Computed values

| Crystal | Symmetry | Method | Result |
|---|---|---|---|
| KLi2Cu3As2 | R-3m | r2SCAN | electron eff. mass (ab plane) 0.13 m_0; electron effective mass along c 1.9 m_0 |
| Na2AgCaBr5 | Cmc2_1 | r2SCAN+rVV10 | electron effective mass along c 0.36 m_0; electron mass parallel to the a-axis 0.37 m_0; me* along b 0.38 m_0 |
| C7H4N4S | P2_1/c | r2SCAN+rVV10 | me* along b 3.8 m_0; effective electron mass at 7° to the ab-plane normal 4.6 m_0; me* at 7° from a 29 m_0 |
| SeS2 | P1 | r2SCAN+rVV10 | me* (15° from [001]) 0.38 m_0; electron effective mass m* along a direction tilted 6° from the reciprocal axis a* 0.96 m_0; electron effective mass at 21° from the normal to the ac plane 2.8 m_0 |
| CsBeAuS2 | Cmme | r2SCAN+rVV10 | electron mass parallel to the a-axis 0.25 m_0; electron effective mass along c 0.46 m_0; me* along b 0.94 m_0 |
| RbAu(IO3)4 | C2 | r2SCAN | me* at 2° from a 2.6 m_0; me* along b 19 m_0; effective electron mass at 2° to the ab-plane normal 20 m_0 |
| EuHfSi2O7 | C2 | r2SCAN | me* at 7° from [10−1] 0.47 m_0; effective electron mass at 24° to the ab-plane normal 0.51 m_0; me* along b 0.54 m_0 |
| Ba2HfVO6 | I4/mmm | r2SCAN+U | electron eff. mass (ab plane) 1.4 m_0; electron effective mass along c 0.65 m_0 |
| LaIn2GaBr6 | R3 | r2SCAN+rVV10 | electron eff. mass (ab plane) 4.6 m_0; electron effective mass along c 1.5 m_0 |
| TlCeAlS4 | P2_1/m | r2SCAN+rVV10 | electron mass parallel to the a-axis 17 m_0; me* along b 34 m_0 |
| SrCm2O4 | Cmcm | r2SCAN | electron mass parallel to the a-axis 0.49 m_0; me* along b 0.89 m_0; electron effective mass along c 1.7 m_0 |
| NaCu2HfCl8 | P-1 | r2SCAN+rVV10 | me* (3° from [001]) 7.0 m_0; electron effective mass at 10° from the normal to the ac plane 32 m_0 |
| Rb3TiSe3 | C2/m | r2SCAN+rVV10 | me* at 3° from [101] 0.76 m_0; me* along b 1.1 m_0; effective mass of electrons in the [10−1] direction 3.5 m_0 |
| KCu2Br2Cl | Cmcm | r2SCAN+rVV10 | electron mass parallel to the a-axis 0.36 m_0; me* along b 0.36 m_0; electron effective mass along c 0.41 m_0 |
| TlIn2F7 | Cmmm | r2SCAN | electron effective mass along c 0.96 m_0; electron mass parallel to the a-axis 1.8 m_0; me* along b 6.2 m_0 |
| PdAu2F6 | P-1 | r2SCAN+rVV10 | me* at 3° from [1−1−1] 0.76 m_0; electron effective mass at 25° from the normal to the ac plane 3.2 m_0; me* at 23° from [101] 12 m_0 |
| Ba3CaSe4 | P4/mmm | r2SCAN+rVV10 | electron eff. mass (ab plane) 0.33 m_0; electron effective mass along c 1.5 m_0 |
| Pb2MnO4 | P-421c | r2SCAN+U | electron eff. mass (ab plane) 5.1 m_0; electron effective mass along c 2.7 m_0 |
| CeInSe2 | R-3m | r2SCAN+rVV10 | electron eff. mass (ab plane) 12 m_0; electron effective mass along c 18 m_0 |
| ZnSnVF6 | P-31c | r2SCAN+U | electron eff. mass (ab plane) 0.68 m_0; electron effective mass along c 0.58 m_0 |
| CsRb3Tl2F6 | C2/m | r2SCAN | me* along b 0.62 m_0; effective electron mass at 9° to the ab-plane normal 0.96 m_0; me* at 9° from a 1.9 m_0 |
| C17H20N2O | P1 | r2SCAN+rVV10 | me* at 15° from [1−1−1] 3.7 m_0; me* at 24° from [101] 7.9 m_0; me* at 13° from [11−1] 13 m_0 |
| La5InTe8 | I-4 | r2SCAN+rVV10 | electron eff. mass (ab plane) 0.65 m_0; electron effective mass along c 0.95 m_0 |
| Ba2SeS6 | P-1 | r2SCAN+rVV10 | me* at 12° from [101] 0.53 m_0; me* at 12° from [1−10] 2.3 m_0; me* at 3° from [11−1] 3.5 m_0 |